Calculated properties

At the GGA-PBE level, hexagonal sodium bismuthide (No. 194) shows a unit cell volume of 252.4 Å³ and a number of formula units Z of 2.
At the optB88-vdW level, SnInAu$_2$Sb$_2$ (No. 160) shows a unit cell volume (hexagonal axes, 18 atoms) of 475.3 Å³.
At the GGA-PBEsol level, TaZrSi (No. 189) shows a unit cell volume of 157.8 Å³ and a number of atoms in the cell of 9.
According to r²SCAN, RuFeSb$_4$ (No. 10) has a unit cell volume of 126.6 Å³ and a number of formula units Z of 1.
At the r²SCAN level, PdRb$_3$H$_3$ (No. 127) shows a unit cell volume of 337.8 Å³ and a number of formula units Z of 2.
At the r²SCAN level, LaYO2Te (I4mm) shows a unit cell volume (Z = 2) of 208.0 Å³ and a volume per atom of 20.80 Å³.
According to PET-MAD-S 1.6 (machine-learned potential), Si$_8$GeC$_3$ (No. 6) has a unit cell volume (12 atoms) of 182.9 Å³.
According to GGA-PBEsol, AlWTi$_2$ (No. 123) has a unit cell volume (4 atoms) of 63.06 Å³.